Calculated properties

- FeRu5Ga4 (space group No. 123): r2SCAN meta-GGA number of 3d electrons per iron atom in filled states 6.4, band center ε_3d − EF of occupied Fe states -3.58 eV, number of 4d electrons per ruthenium atom in filled states 7.5, band center ε_4d − EF of occupied Ru states -2.26 eV, number of 4s electrons per gallium atom in filled states 1.0, band center ε_4s − EF of occupied Ga states -7.52 eV
- IrCo3Ni (space group No. 160), (11-20)-oriented surface, slab thickness = 5.1 Å: BEEF-vdW work function 4.87 eV
- Y3Mg3AuAl2 (space group No. 189): r2SCAN meta-GGA Y 4d PDOS at EF (states/eV/Y atom) 0.68, Au 5d PDOS at EF (states/eV/Au atom) 0.031, Al 3p PDOS at EF (states/eV/Al atom) 0.39
- monoclinic HfO2 (space group No. 14), Ti–vacancy defect pair (Ti_Hf–V_Hf): HSE06 hybrid DFT (remark: Ti_Hf–v_Hf(-4) may not be converged; some electrons of Ti_Hf–v_Hf(-5) may be the host's own; Ti_Hf–v_Hf(-5) may not be converged; Ti_Hf–v_Hf can rearrange into a lower defect) (4-/5-) charge transition level above the VBM 4.98 eV, (4-/5-) charge transition level below the CBM 0.71 eV
- ScZrRuAg (space group P4mm): r2SCAN meta-GGA E_f -0.42 eV/atom
- PbGe2O6 (space group No. 162): r2SCAN meta-GGA average Pb Bader charge 2.26 e, average Ge Bader charge 2.56 e, average O Bader charge -1.23 e
- Hf2Zr4Ti (space group No. 12): r2SCAN meta-GGA elastic tensor component C46 -14.1 GPa
- Lu2MgWO6 (space group No. 1): r2SCAN+U E_f -3.09 eV/atom